compound; space group; system; method; remark; result
SrAg2Se2; P-3m1; same cell size and shape as SrAg2S2; hybrid DFT (HSE06); -; computed smallest direct gap 1.660 eV
CaO(100) with a BaTe(100) overlayer; -; -; r2SCAN+rVV10; -; "work of separation per unit area 0.49 J/m²; smallest cross-interface atomic separation 2.94 Å; interface dipole barrier 0.87 eV"
Sc3Ge; Pm-3m; -; hybrid DFT (HSE06); -; volume per atom 20.8 Å^3/atom
MgCuAl3; P2_1/m; -; DFT (r2SCAN); -; "⟨V_Bader⟩(Mg) 6.8 Å3; ⟨V_Bader⟩(Cu) 23.4 Å3; ⟨V_Bader⟩(Al) 16.6 Å3"
U2Ti3Si4; P2_1/c; -; DFT (r2SCAN); -; "Bader partial charge averaged over U sites 1.10 e; Bader partial charge averaged over Ti sites 1.20 e; Bader partial charge averaged over Si sites -1.46 e"
Mg5VO6; C2/m; -; r2SCAN+U; without scattering by spins; "lattice thermal conductivity along the a axis at 300 K from the Boltzmann transport equation with r2SCAN+U 32.74 W/(m K); b-axis lattice thermal conductivity κ_l at T = 300 K from Boltzmann transport theory at the r²SCAN+U level 28.56 W/(m K); κ_ph ∥ c (300 K, BTE, r2SCAN with Hubbard U) 32.44 W/(m K); phonon thermal conductivity κ_ph in the direction where it is highest, from the Boltzmann equation with r2SCAN+U at 300 K 33.78 W/(m K); κ_l,avg (300 K, isotopically pure, BTE, r²SCAN+U) 32.44 W/(m K)"
K3Np3SnS8; R-3m; -; r2SCAN+rVV10; -; magnetic moment 0.75 μB per atom
KTlCoCl4; P2_1/m; -; hybrid DFT (HSE06); -; size of the largest magnetic moment inside any cobalt atomic sphere 2.58 Bohr magnetons
YPTeS3; P-1; -; DFT (r2SCAN); -; r2SCAN band gap without spin-orbit coupling 1.09 eV
ScAg5Si; P4/mmm; on the lattice of ScPt5Si; DFT (LDA); -; density of states within about 0.2 eV of the Fermi energy 0.561 states/eV per atom
A15 Nb3Te; -; -; DFT (r2SCAN); -; "number of electrons in occupied 4d states per Nb atom 4.5; DOS-weighted average of E − E_F over occupied Nb 4d states -2.35 eV; number of electrons in occupied 5s states per Te atom 1.5; DOS-weighted average of E − E_F over occupied Te 5s states -13.68 eV; number of electrons in occupied 5p states per Te atom 3.8; DOS-weighted average of E − E_F over occupied Te 5p states -5.92 eV"
Ba2NiCuAs2; P-6m2; -; DFT (r2SCAN); -; "number of electrons in occupied 4s states per As atom 1.7; DOS-weighted average of E − E_F over occupied As 4s states -10.42 eV; number of electrons in occupied 4p states per As atom 4.5; DOS-weighted average of E − E_F over occupied As 4p states -2.50 eV"
TlSrO2Cl; P2_1/m; -; DFT (r2SCAN); -; volume per atom 23.6 Å^3/atom
Sr2ZnNAs; P2_1/m; -; DFT (r2SCAN); -; volume per atom 22.7 Å^3/atom
CrMoO4; R3m; 1/1 SL; r2SCAN+rVV10; -; "R(589 nm) 42.56 %; 589 nm refractive index 3.346; k at 589 nm 2.100; 193 nm refractive index 2.436; k at 193 nm 1.410"
Pt5NiGe3(010) slab; Amm2; film 17.3 angstroms in thickness; WC; -; density of states within about 0.2 eV of the Fermi energy 0.291 states/eV per atom